Calculated properties

* BaCoSiO4 (P6_3, no. 173): r2SCAN+U Si–O nearest-neighbor distance 1.63 Å, Co–O nearest-neighbor distance 1.96 Å, Ba–O nearest-neighbor distance 2.70 Å
* Y2Ir4AlSi3 (P-4m2, no. 115): r²SCAN Ir–Si nearest-neighbor distance 2.36 Å, Ir–Al nearest-neighbor distance 2.46 Å, Y–Ir nearest-neighbor distance 3.11 Å
* Ni2CrSnO6 (R3, no. 146): r2SCAN+U Cr–O nearest-neighbor distance 1.95 Å, Ni–O nearest-neighbor distance 2.00 Å, Sn–O nearest-neighbor distance 2.02 Å
* BaAuGa2Ge (I-4m2, no. 119): r²SCAN nearest-neighbour Ga–Ga distance 2.65 Å, Au–Ga nearest-neighbor distance 2.67 Å, Ga–Ge nearest-neighbor distance 2.67 Å, Ba–Ga nearest-neighbor distance 3.53 Å